Compound  Symmetry  Case  Method  Remark  Result  measured
CaTiN$_{2}$  I$\bar{4}$2d, No. 122  -  HSE06+BSE  -  ground-state direct-exciton binding energy 0.325 eV; photon energy of the first optically allowed exciton resonance 3.498 eV; index of refraction at 589 nm (excitons included) 2.773  -
InPS$_{2}$Se$_{2}$  C2, No. 5  -  HSE06+BSE  -  ground-state direct-exciton binding energy 0.371 eV; index of refraction at 589 nm (excitons included) 2.764  -
BaSiP$_{2}$O$_{8}$  C2/m, No. 12  -  HSE06+BSE  -  ground-state direct-exciton binding energy 0.794 eV; index of refraction at 589 nm (excitons included) 1.730  -
BaGaBO3F2  P63/m  -  HSE06+BSE  -  ground-state direct-exciton binding energy 0.974 eV; index of refraction at 589 nm (excitons included) 1.759  -
LaHBr2  R3m  on the lattice of LaHCl2  HSE06+BSE  doubtful  ground-state direct-exciton binding energy 0.408 eV; index of refraction at 589 nm (excitons included) 2.306  -
LuAsO3  R3m  -  HSE06+BSE  doubtful  ground-state direct-exciton binding energy 0.880 eV; photon energy of the first optically allowed exciton resonance 4.937 eV; index of refraction at 589 nm (excitons included) 1.985  -
ZrCl$_{4}$  I$\bar{4}$2m, No. 121  -  HSE06+BSE  -  ground-state direct-exciton binding energy 2.666 eV; photon energy of the first optically allowed exciton resonance 3.503 eV; index of refraction at 589 nm (excitons included) 1.804  -
AlSF  Amm2, No. 38  -  HSE06+BSE  -  ground-state direct-exciton binding energy 0.732 eV; photon energy of the first optically allowed exciton resonance 3.552 eV; index of refraction at 589 nm (excitons included) 2.055  -
CAtN  R3m  on the lattice of CIN  HSE06+BSE  -  ground-state direct-exciton binding energy 1.464 eV; photon energy of the first optically allowed exciton resonance 4.469 eV; index of refraction at 589 nm (excitons included) 2.111  -
Ca$_{2}$PN$_{3}$  Cmc2$_{1}$, No. 36  -  G0W0+BSE  -  ground-state direct-exciton binding energy 0.570 eV; index of refraction at 589 nm (excitons included) 2.165  -
AlB3N4  Cm  -  HSE06+BSE  -  ground-state direct-exciton binding energy 0.383 eV; photon energy of the first optically allowed exciton resonance 4.007 eV; index of refraction at 589 nm (excitons included) 2.283  -
Na$_{2}$TiTeO$_{6}$  R3, No. 146  -  HSE06+BSE  -  ground-state direct-exciton binding energy 1.060 eV; photon energy of the first optically allowed exciton resonance 3.554 eV; index of refraction at 589 nm (excitons included) 2.042  -
CdSnF$_{6}$  Fm$\bar{3}$m, No. 225  -  HSE06+BSE  -  ground-state direct-exciton binding energy 1.309 eV; index of refraction at 589 nm (excitons included) 1.498  -
AsCl3  R-3  at 1.5 GPa  G0W0+BSE  -  ground-state direct-exciton binding energy 1.094 eV; photon energy of the first optically allowed exciton resonance 4.659 eV; index of refraction at 589 nm (excitons included) 1.975  -
perovskite KZnF$_{3}$  Pm$\bar{3}$m, No. 221  (001) in-plane biaxial strain of +3%, no out-of-plane cell relaxation  G0W0+BSE  -  ground-state direct-exciton binding energy 1.139 eV; photon energy of the first optically allowed exciton resonance 8.053 eV; index of refraction at 589 nm (excitons included) 1.504  unstrained KZnF3 (Pm-3m): refractive index = 1.53 (at 589 nm)
HfPt$_{2}$S$_{6}$  R$\bar{3}$, No. 148  free-standing 2D crystal, 1L  G0W0+BSE  -  ground-state direct-exciton binding energy 0.801 eV; photon energy of the first optically allowed exciton resonance 2.156 eV  -
BaSbAsO$_{6}$  P312, No. 149  -  G0W0+BSE  -  ground-state direct-exciton binding energy 0.873 eV; index of refraction at 589 nm (excitons included) 1.857  -
n-butane (C$_{4}$H$_{10}$)  -  ε$_{biax}$ = -2.4% in the (001) plane  HSE06+BSE  -  ground-state direct-exciton binding energy 1.861 eV; photon energy of the first optically allowed exciton resonance 7.293 eV; index of refraction at 589 nm (excitons included) 1.652  -
Na2Li2SnO4  C2/m  +3% uniaxial strain along [100]  HSE06+BSE  -  ground-state direct-exciton binding energy 0.680 eV; photon energy of the first optically allowed exciton resonance 3.097 eV; index of refraction at 589 nm (excitons included) 1.843  -
SiS$_{2}$  P3$_{2}$21, No. 154  -  HSE06+BSE  -  ground-state direct-exciton binding energy 0.342 eV; index of refraction at 589 nm (excitons included) 2.538  -
ScInSi$_{2}$O$_{7}$  Imma, No. 74  (001) in-plane biaxial strain of -3%, no out-of-plane cell relaxation  HSE06+BSE  -  ground-state direct-exciton binding energy 0.693 eV; index of refraction at 589 nm (excitons included) 2.016  -
HfSiO$_{4}$  I4$_{1}$/amd, No. 141  -  HSE06+BSE  -  ground-state direct-exciton binding energy 1.007 eV; photon energy of the first optically allowed exciton resonance 6.612 eV; index of refraction at 589 nm (excitons included) 2.020  -
ScAl6GaN8  P3m1  +3.6% uniaxial strain along [0001]  HSE06+BSE  -  ground-state direct-exciton binding energy 0.612 eV; photon energy of the first optically allowed exciton resonance 3.576 eV; reflectance at 589 nm 15.09 %; optical constant n at 589 nm 2.271  -
CBrN  Pmmn, No. 59  (010) in-plane biaxial strain of +1.6%, no out-of-plane cell relaxation  HSE06+BSE  -  ground-state direct-exciton binding energy 2.627 eV; photon energy of the first optically allowed exciton resonance 3.886 eV; index of refraction at 589 nm (excitons included) 1.744  -